Simulation summary

Task: estimate the first-order quasi-harmonic phonons in HSE06 (with r2SCAN's k-mesh correction) result for BaMg2O3 (space group Immm, No. 71).
Answer: HSE06 equilibrium volume at 300 K with phonon contributions 13.38 A^3/atom and proportion of the positive thermal expansion contribution cancelled by negative-Grüneisen phonons at 300 K in HSE06 0.00 %